When GaSe (phase not stated) is measured, the refractive index is 2.81 (single crystal, at 3391.3 nm, in the basal plane).
Task: estimate the r²SCAN+rVV10 shifted to the HSE06 gap result for GaSe (gallium monoselenide) (No. 12).
Answer: refractive index at 589 nm (nearly perpendicular to the ab plane) 2.79, refractive index at 589 nm (along b) 2.87 and refractive index at 589 nm (at 7° from a) 3.26

Q: What does r²SCAN+rVV10 shifted to the HSE06 gap give for Tl3Bi2NpS6 (C2/m)?
A: The refractive index at 589 nm (nearly perpendicular to the ab plane) is 3.46, the refractive index at 589 nm (at 7° from a) is 3.50 and the refractive index at 589 nm (along b) is 3.55.